DFT results

Calculations on wurtzite InSb with r²SCAN+rVV10 yield a compressive thermal stress along a per unit temperature rise in a fixed cell at 300 K of 0.66 MPa/K, a compressive thermal stress along b per unit temperature rise in a fixed cell at 300 K of 0.66 MPa/K and a thermal pressure coefficient along the c axis at 300 K of 0.72 MPa/K.
Calculations on Ca2Bi [I4/mmm] with r²SCAN+rVV10 yield a compressive thermal stress along a per unit temperature rise in a fixed cell at 300 K of 1.8 MPa/K, a compressive thermal stress along b per unit temperature rise in a fixed cell at 300 K of 1.8 MPa/K and a thermal pressure coefficient along the c axis at 300 K of 1.9 MPa/K.